Computed values

Calculations on Cd3TeSSe [Cm] with SevenNet-l3i5 (machine-learned potential) yield a conventional cell volume of 733.8 Å³, a number of formula units Z of 4 and a volume per atom of 30.57 Å³.